Formula & Symmetry & Method & Remark & Total magnetic moment per atom [μB/atom] & expt. \\
\hline
K3BP2 & C2/c & r2SCAN+rVV10 & - & 0.00 & - \\
quaternary Heusler TaFeCoAl & - & r²SCAN & - & 0.00 & - \\
hexagonal ordered Cs$_{0.5}$Rb$_{0.5}$ScI$_3$ & P6$_3$/mmc, #194 & r2SCAN+rVV10 & - & 0.00 & - \\
orthorhombic InAlSe$_3$ & Cmc2$_1$, #36 & HSE06+D3 & - & 0.00 & - \\
orthorhombic GaLaSr2S5 & Fmmm & r²SCAN & - & 0.00 & - \\
K2CrO4 & Pnma & r2SCAN+rVV10 & - & 0.00 & - \\
trigonal TlSO3Cl & P-3m1 & r²SCAN & - & 0.00 & - \\
orthorhombic Ag$_2$BeCl$_6$ & C222, #21 & r2SCAN+rVV10 & - & 0.00 & - \\
tetragonal Cs$_2$LiMnCl$_6$ & I4/mmm, #139 & r2SCAN+U+rVV10 & - & 0.40 & - \\
hexagonal Th$_2$Re$_3$Al & P6$_3$/mmc, #194 & r²SCAN & - & 0.00 & - \\
trigonal Sr$_2$SeCl$_2$ & P$\bar{3}$m1, #164 & GGA-PBE & - & 0.00 & - \\
trigonal Ba$_4$Ni$_3$C$_{18}$ & P$\bar{3}$m1, #164 & r2SCAN+rVV10 & the magnetic order is undecided & 0.03 & - \\
TaReO2(PO4)2 & P-1 & r²SCAN & - & 0.00 & - \\
orthorhombic GdNi & Cmcm, #63 & r²SCAN & - & 3.72 & saturation moment per atom 3.7 μB (bulk magnetization) \\
triclinic Mn$_2$Fe$_3$Ti$_3$O$_{12}$ & P1, #1 & r2SCAN+U & - & 0.00 & - \\
NiTa3S6 & P6322 & r²SCAN & - & 0.00 & - \\